First-principles data

In the lab, GaAs (F-43m) shows a band gap of 1.43 eV (bulk).
Q: What does HSE06 hybrid DFT give for GaAs?
A: The calculated band gap is 1.36 eV.

Q: What does r²SCAN+U give for CuNiF4 in P21/c, monoclinic?
A: The mean phonon frequency (Cu) is 214 cm-1, the mean phonon frequency (Ni) is 235 cm-1 and the mean phonon frequency (F) is 306 cm-1.